ZrTaNbN (zirconium tantalum niobium nitride) (P4mm) was studied in PBEsol+DMFT, where its electronic specific heat coefficient Cel/T equals 5.124 mJ/(mol K²).
the Ca-Fe-Al compound CaFe2Al3 (P4/mmm) (strained +3.38% in shear between [110] and [001]) was studied in PBEsol+DMFT, where its electronic specific heat coefficient Cel/T equals 64.56 mJ/(mol K²).
Within PBEsol+DMFT, Sr2Ru2CP2 (C2/m) (at the lattice parameters of Sr2Fe2CP2) is found to have an electronic specific heat coefficient Cel/T of 9.415 mJ/(mol K²).
the Ti-W-Pt-Al compound TiWPtAl3 (Amm2) (ε_[010] = -1%, uniaxial) was studied in PBEsol+DMFT, where its electronic specific heat coefficient Cel/T equals 3.738 mJ/(mol K²).
the Co-Ag compound CoAg (R-3m) (pressure: 8 GPa) was studied in PBEsol+DMFT, where its electronic specific heat coefficient Cel/T equals 66.94 mJ/(mol K²).
Within PBEsol+DMFT, TiSn2NbSe8 (titanium tin niobium selenide) (P3m1) is found to have an electronic specific heat coefficient Cel/T of 9.80 mJ/(mol K²).
the Zr-Rh-Co compound Zr4Rh3Co (Pm) was studied in PBEsol+DMFT, where its electronic specific heat coefficient Cel/T equals 9.408 mJ/(mol K²).
Within PBEsol+DMFT, Pd2Se3 (palladium selenide) (R-3m) is found to have an electronic specific heat coefficient Cel/T of 3.960 mJ/(mol K²).
YCoNi3Sn6 (Cm) was studied in PBEsol+DMFT, where its electronic specific heat coefficient Cel/T equals 18.98 mJ/(mol K²).
Within PBEsol+DMFT, V4ZnC2P (P-6m2) is found to have an electronic specific heat coefficient Cel/T of 9.416 mJ/(mol K²).
the Ru-Ir-Co compound Ru3Ir2Co (P-3m1) was studied in PBEsol+DMFT, where its electronic specific heat coefficient Cel/T equals 24.408 mJ/(mol K²).
Within PBEsol+DMFT, Rb2PdPtO4 (C2) (Amm2 order) is found to have an electronic specific heat coefficient Cel/T of 30.488 mJ/(mol K²).
Within PBEsol+DMFT, TiBrI2 (Ama2) (ε_[010] = +1%, uniaxial) is found to have an electronic specific heat coefficient Cel/T of 52.56 mJ/(mol K²).
OsRuFe2P4 (osmium ruthenium iron phosphide) (Pm) was studied in PBEsol+DMFT, where its electronic specific heat coefficient Cel/T equals 12.768 mJ/(mol K²).
Within PBEsol+DMFT, the (10-10) face of Sc-Ir-Co compound Sc3Ir2Co (P-3m1) (3.9 Å thin film) is found to have an electronic specific heat coefficient Cel/T of 11.316 mJ/(mol K²).
SrFeIrSe6 (strontium iron iridium selenide) (P312) was studied in PBEsol+DMFT, where its electronic specific heat coefficient Cel/T equals 26.109 mJ/(mol K²).
Within PBEsol+DMFT, D022 vanadium trialuminide (VAl3) is found to have an electronic specific heat coefficient Cel/T of 3.008 mJ/(mol K²).
Within PBEsol+DMFT, the Fe-Ir compound FeIr4 (C2/m) (-1% equibiaxial strain in (001)) is found to have an electronic specific heat coefficient Cel/T of 22.470 mJ/(mol K²).
The (001) face of Co-Cu compound Co8Cu (I4/mmm) (3.5 Å thin film) was studied in PBEsol+DMFT, where its electronic specific heat coefficient Cel/T equals 540.90 mJ/(mol K²).
Nb6TeS (Pm-3) (1/1 SL) was studied in PBEsol+DMFT, where its electronic specific heat coefficient Cel/T equals 14.448 mJ/(mol K²).
Within PBEsol+DMFT, the Nb-W-Ag-Al compound NbW2AgAl5 (C2) (-1% equibiaxial strain in (100)) is found to have an electronic specific heat coefficient Cel/T of 15.291 mJ/(mol K²).
the Gd-Pd-In compound GdPd2In (Immm) was studied in PBEsol+DMFT, where its electronic specific heat coefficient Cel/T equals 5.248 mJ/(mol K²).
the Ti-W-Co compound Ti4WCo5 (P4/mmm) was studied in PBEsol+DMFT, where its electronic specific heat coefficient Cel/T equals 34.27 mJ/(mol K²).
Within PBEsol+DMFT, HfTiVSe6 (Cm) (-1.5% uniaxial strain along [010]) is found to have an electronic specific heat coefficient Cel/T of 29.826 mJ/(mol K²).